Ir7Al3 (C2/m) was studied in MACE-MPA-0 (machine-learned potential), where its unit cell volume equals 284.0 Å³ and its number of atoms in the cell equals 20.

Within GGA-PBEsol, Fe3Sb (Pm-3m) is found to have a unit cell volume of 53.30 Å³ and a number of atoms in the cell of 4.

LiIr2NaO6 (R3) was studied in GGA-PBEsol, where its unit cell volume (hexagonal axes) equals 310.1 Å³ and its number of atoms in the cell equals 30.

SrLa2Se2F4 (I4/mmm) was studied in PET-OMAD-S (machine-learned potential), where its unit-cell volume equals 341.3 Å³, its number of atoms in the cell equals 18 and its volume per atom equals 18.96 Å³.

Within HSE, NaGaTe2 (I-42d) is found to have a unit-cell volume of 547.1 Å³ and a number of atoms in the cell of 16.

SrSnS3 (C2/m) was studied in HSE, where its cell volume (Z = 4) equals 494.3 Å³.

Within r²SCAN, Cu2Mn3O8 (C2/m) is found to have a volume of the unit cell (Z = 2) of 260.0 Å³.

Within r2SCAN+rVV10, Na2PbHf2Te6 (C2/m) is found to have a unit-cell volume (Z = 2) of 699.2 Å³ and a volume per atom of 31.78 Å³.

Within r2SCAN+rVV10, Pd5InAl2 (Pbam) is found to have a cell volume of 240.8 Å³, a number of formula units Z of 2 and a volume per atom of 15.05 Å³.

Ti5Ir (C2/m) was studied in HSE, where its volume of the conventional unit cell (Z = 2) equals 194.1 Å³.

Sr2MgB2S6 (C2/m) was studied in WC, where its cell volume V equals 458.4 Å³ and its number of formula units Z equals 2.

Within r²SCAN, Hg2Cd4S3Se3 (P3m1) is found to have a unit-cell volume of 328.7 Å³ and a number of formula units Z of 1.

Within GGA-PBEsol, ErVC2 (R-3m) is found to have a unit cell volume (hexagonal axes) of 134.0 Å³, a number of formula units Z of 3 and a volume per atom of 11.17 Å³.

MgCo2O3 (Immm) was studied in GGA-PBEsol (remark: not the ground state), where its unit cell volume equals 110.2 Å³ and its number of atoms in the cell equals 12.

Cu2Se3 (Fdd2) was studied in r²SCAN, where its unit cell volume (Z = 8) equals 846.4 Å³.

ScB3O6 (P6_3/mmc) was studied in r2SCAN+U, where its unit-cell volume equals 274.0 Å³ and its number of atoms in the cell equals 20.